First-principles data

[DFT-PBEsol] cubic CdSe (F-43m), (110) face, 12.9 Å thick film: surface energy σ = 0.34 J/m2
[DFT-r2SCAN] cubic Rb2ScNpO6 (Fm-3m): ρ = 6.25 g/cm^3, formation energy with respect to competing phases = 63 meV/atom, cohesive energy = 5.49 eV/atom
[DFT-r2SCAN] orthorhombic Li3AsSe4 (Pmn21): formation energy per atom = -0.84 eV/atom
[DFT-PBE] tetragonal Ti2FeC (I4mm), wavelength: 450, thickness: 10: R(450 nm) = 57 %, negative of the ratio of the real to the imaginary part of the permittivity at 450 nm = 0.09, L* = 82, colour coordinate a* = 0.00, colour coordinate b* = 2, C*_ab = 2